crystal  space group  case  functional  remark  result  observed
InGe3N3  #11  -  r²SCAN  -  ΔEf -0.04 eV/atom  -
CdHg2STe2  #21  -  r²SCAN  -  softest optical mode frequency at q = 0 (negative if unstable) -34.22 cm⁻¹  -
Ba3Si2As4  C2/c  holes  r2SCAN with spin–orbit coupling  The undoped crystal's own electrons and holes change the coefficient by 10 μV/K or more up to 10¹⁹ per cm³ at 900 K, and the second set's often at heavier doping and lower temperature too. Those values hang on the gap, and on giving electrons and holes the same relaxation time. r2SCAN usually makes a gap too narrow. HSE06 gives these bands a gap of 1.32 eV  Seebeck coefficient S at T = 600 K and doping concentration 1e+18 cm⁻³ 723 uV/K; Seebeck coefficient S at T = 600 K and doping concentration 1e+19 cm⁻³ 525 uV/K; Seebeck coefficient S at T = 600 K and doping concentration 1e+20 cm⁻³ 327 uV/K; Seebeck coefficient S at T = 600 K and doping concentration 1e+21 cm⁻³ 136 uV/K  -
Cd2Hg4S3Se3  P3m1  +3.6% biaxial strain in the (0001) plane, other dimensions held  r²SCAN  -  average nearest-neighbor distance 2.644 Å; shortest bond length from Hg to its first coordination sphere 2.613 Å; first-shell Hg bond distance (max.) 2.727 Å  -
chalcopyrite copper aluminium diselenide  #122  magnesium replacing aluminum, at the defect's most favorable μ limit  r2SCAN with HSE06 band edges  -  ΔHf (EF = E_VBM + Eg/2) -0.07 eV  -
InGa5P4As2  #21  silicon replacing gallium (site 1 of 3), 1/10 substitution  MACE-MPA-0+D3(BJ) (machine-learned potential)  -  ΔE_sub 0.77 eV  -
Rb3Ta3W13S32  #174  -  the study of doping limits (r2SCAN+rVV10, against HSE06's band edges)  -  n-type doping limit below the CBM 0.99 eV  -
MgV2O4  #88  -  r2SCAN+U  -  mean coefficient of linear thermal expansion at 1000 K 7.4 ppm/°C; mean coefficient of linear thermal expansion at 1300 K 7.5 ppm/°C  -
Pd8ZnSb2  #12  -  r²SCAN  -  Pd 4d orbital occupancy per atom 9.4; EF-referenced center of mass of the occupied Pd 4d partial DOS -2.77 eV; Zn 3d orbital occupancy per atom 10; EF-referenced center of mass of the occupied Zn 3d partial DOS -6.98 eV; Sb 5s orbital occupancy per atom 1.5; EF-referenced center of mass of the occupied Sb 5s partial DOS -10.24 eV  -
InSe  Pmmn  -  r2SCAN+rVV10  -  plasma frequency 2.49 eV; rms Fermi velocity ⟨v_F²⟩^(1/2) 6.79 ×10⁵ m/s; ρλ 57.4 ×10⁻¹⁶ Ω m²; lowest Drude plasma frequency 1.10 eV; plasma frequency along the direction where it is highest 3.68 eV; product of resistivity and electron mean free path along the most favourable axis 27.0 ×10⁻¹⁶ Ω m²  -
V2W4O17  P2/m  -  r²SCAN  -  computed Eg 2.09 eV  -
Li2PbSe3  Imm2  -  DFT-LDA  doubtful: it relaxed to a cell whose proportions differ from the given one's by over 8%  softest optical mode frequency at q = 0 (negative if unstable) 24.56 cm⁻¹  -
Ti3C  #71  -  PET-MAD-S 1.6 (machine-learned potential)  -  volume 14.5 Å³ per atom  -
YCu2Si2  #139  -  r²SCAN  -  volume 15.6 Å³ per atom  -
FeCu3  #166  -  r²SCAN  -  ε1 at 633 nm -9.1; ε″(633 nm) 12  -
Sr2NiPt4Ga3  #115  -  r²SCAN  -  magnetization 0.032 T; spin polarization at the Fermi level -7 %  -
Cd2Be2SSe3  #156  -  GGA-PBEsol  -  computed Eg 1.10 eV  -
Ta3SiTe6  #62  -  r2SCAN+D4  -  bulk modulus B 37 GPa  -
SrNiCuSi  #186  -  r²SCAN  -  DOS within ~0.4 eV of EF 0.435 states/eV per atom  -
chromium diiodide (CrI2)  #12  -  r2SCAN with spin–orbit coupling  -  m_orb(Cr) for M ∥ [1 0 −1] 0.029 Bohr magnetons  -
CaPtZn2Ge  #44  -  r²SCAN  -  ε1 at 633 nm -9.9; ε″(633 nm) 12  -
KPrSiSe4  P21  -  r2SCAN+rVV10  4f levels left out  E above hull 0.0 meV/atom; ρ_calc 4.36 g cm⁻³  KPrSiSe4 (phase not stated): density 4.357 g/cm³ (single crystal, monoclinic, calculated from X-ray cell)
Co2Ni8Zn  C2/m  -  r²SCAN  -  ΔEf -0.04 eV/atom  -
Rb5Np2F12  #2  -  r2SCAN+U  -  ΔEf -3.48 eV/atom  -
Cs3K2InCl6  C2/m  -  r2SCAN+rVV10  -  effective mass of electrons along the crystallographic b axis 0.55 mₑ; electron effective mass along c 0.70 mₑ; effective electron mass along a* 6.8 mₑ  -
Mn2PtS6  C2/m  at 600 K  r2SCAN+rVV10  -  a-axis lattice thermal conductivity of a single 100 nm grain 4.0 W/m·K; lattice thermal conductivity along the b axis within a single 100 nm grain 19 W/m·K; c-axis lattice thermal conductivity of a single 100 nm grain 3.2 W/m·K  -
Na2LiScCl6  R3  neutral Cl vacancy (site 2 of 2), 40-atom cell  HSE06+SOC  -  computed largest spacing between adjacent energy levels near the Fermi level 4.439 eV; net magnetic moment of the simulation cell (spin only) 1 Bohr magnetons; maximum spin magnetic moment on a single atom 0.510 Bohr magnetons; maximum magnitude of the site-projected orbital moment 0.008 Bohr magnetons  -
(10-14)-oriented ScCrN2 surface  #166  ScCrN2 termination above ScCrN2  r²SCAN  -  filled surface-state position with respect to the VB maximum 0.27 eV; directionally averaged tensile surface stress 3.5 N/m  -
Ba2MgO2Cl2  #139  -  r²SCAN  -  electron band mass 0.51 mₑ  -
TlBiF4  #166  -  GGA-PBEsol  -  softest optical mode frequency at q = 0 (negative if unstable) 34.30 cm⁻¹; mean electronic dielectric constant ε∞ 3.378; direction-averaged n(0) 1.838; birefringence n∥ − n⊥ relative to the optic axis 0.008  -
normal spinel magnesium aluminum oxide  -  antisite aluminum on the magnesium sublattice, at the defect's most favorable μ limit  r2SCAN with HSE06 band edges  further charges may be stable  formation energy at the VBM for charge state +1 -5.08 eV; formation energy at the VBM for charge state 0 2.01 eV  -
Hf2TiN  #71  -  r²SCAN  -  a-axis resistivity at 300 K 17 uOhm cm; electrical resistivity along the b axis at 300 K 45 uOhm cm; c-axis resistivity at 300 K 39 uOhm cm  -